Computed values

SnAlTi$_{4}$C$_{2}$ (space group #187) was studied in PET-OMat-S (machine-learned potential), where its volume of the unit cell (Z = 1) equals 116.3 Å³.
Within PBEsol, Mo$_{3}$P (space group #121) is found to have a unit cell volume of 455.6 Å³ and a number of atoms in the cell of 32.